DFT results

Formula & Space group & Theory & Remark & Result \\
\hline
ordered Sc$_{0.5}$Al$_{0.5}$N & P4/nmm, No. 129 & SOGGA11 & - & unit-cell volume (8 atoms) 79.84 Å³ \\
MgAuCl$_3$ & Pnma, No. 62 & r2SCAN & - & unit-cell volume (20 atoms) 472.2 Å³ \\
AlTaS$_4$ & P$\bar{6}$m2, No. 187 & LDA & - & unit-cell volume (12 atoms) 206.0 Å³ \\
KHfO$_3$ & C2/m, No. 12 & HSE06 & - & unit-cell volume (Z = 4) 285.2 Å³ \\
Pb$_{16}$PdZr$_{12}$Ti$_3$O$_{48}$ & P1, No. 1 & r2SCAN & - & unit-cell volume 1130 Å³; number of atoms in the cell 80 \\
In$_2$GaP$_3$ & P3m1, No. 156 & PET-MAD-S 1.6 (machine-learned potential) & - & unit-cell volume (Z = 1) 143.3 Å³ \\
AlSnSeS & Ima2, No. 46 & HSE06 & - & unit-cell volume (16 atoms) 404.4 Å³ \\
BaIrRhO$_6$ & P312, No. 149 & PBEsol & - & unit-cell volume 131.7 Å³; number of formula units Z 1; volume per atom 14.64 Å³ \\
Ni$_2$CuSn$_4$ & R$\bar{3}$m, No. 166 & HSE06 & - & unit-cell volume (hexagonal axes) 391.0 Å³; number of atoms in the cell 21 \\
Na$_3$Tl$_2$CoO$_4$ & Pmn2$_1$, No. 31 & PBE+U & - & unit-cell volume 390.0 Å³; number of formula units Z 2 \\
EuPd2Si2 & I4/mmm & r2SCAN & - & unit-cell volume (10 atoms) 177.8 Å³ \\
TiCrN$_2$ & P4/mmm, No. 123 & PET-OMat-S (machine-learned potential) & - & unit-cell volume (4 atoms) 36.96 Å³ \\
LiCu$_2$P$_2$ & I4/mmm, No. 139 & r2SCAN & - & unit-cell volume (Z = 2) 141.3 Å³ \\
CrFe3Te4 & P-43m & r2SCAN & doubtful & unit-cell volume 205.8 Å³; number of formula units Z 1 \\
wurtzite CdS & P6$_3$mc, No. 186 & PBEsol & - & unit-cell volume 98.82 Å³; number of atoms in the cell 4 \\
La$_3$Y$_2$Hf$_5$N$_{10}$ & R3m, No. 160 & r2SCAN & - & unit-cell volume (hexagonal axes, 60 atoms) 827.4 Å³ \\
Zr6MnIn2 & P-62m & r²SCAN-L & - & unit-cell volume (9 atoms) 194.7 Å³ \\
orthorhombic InS & Pnnm & PBEsol & - & unit-cell volume (8 atoms) 183.9 Å³ \\
BaSrCd4In2Ga2 & Amm2 & MS-B86bl & - & unit-cell volume 529.7 Å³; number of formula units Z 2; volume per atom 26.48 Å³ \\
In4Ga2P3As3 & Cm & PET-OMat-S (machine-learned potential) & - & unit-cell volume (Z = 2) 626.0 Å³ \\
NiCu$_2$Al$_6$ & Immm, No. 71 & r2SCAN & - & unit-cell volume 278.6 Å³; number of atoms in the cell 18; volume per atom 15.48 Å³ \\
Ba$_3$Sn$_2$ & P4$_3$2$_1$2, No. 96 & HSE06 & - & unit-cell volume 803.6 Å³; number of atoms in the cell 20 \\
ZrTiSb & P4/nmm, No. 129 & HSE06 & - & unit-cell volume (Z = 2) 121.7 Å³ \\
ZnMoN2 & P63mc & r2SCAN & - & unit-cell volume (8 atoms) 83.60 Å³; volume per atom 10.45 Å³ \\
Mo$_2$O$_3$ & R$\bar{3}$c, No. 167 & r²SCAN+U & - & unit-cell volume (hexagonal axes, 30 atoms) 361.2 Å³ \\
Na$_2$Ag$_3$Br$_8$ & C2/m, No. 12 & r²SCAN+rVV10 & - & unit-cell volume 744.9 Å³; number of formula units Z 2; volume per atom 28.65 Å³ \\
TaTiSi & Fmmm, No. 69 & PBEsol & - & unit-cell volume (24 atoms) 371.6 Å³ \\
Li2ZrGeS4 & P2/m & r2SCAN & - & unit-cell volume (8 atoms) 148.0 Å³; volume per atom 18.50 Å³ \\
WPdNi$_4$ & F$\bar{4}$3m, No. 216 & LDA & - & unit-cell volume (24 atoms) 272.6 Å³ \\
FeRu$_6$Al$_5$ & Immm, No. 71 & r2SCAN & - & unit-cell volume (24 atoms) 316.1 Å³ \\
niningerite (MgS) & - & PBEsol & - & unit-cell volume (Z = 4) 139.0 Å³ \\
GdLuCu$_2$O$_2$Te$_2$ & P4mm, No. 99 & r2SCAN & - & unit-cell volume 147.7 Å³; number of atoms in the cell 8; volume per atom 18.46 Å³ \\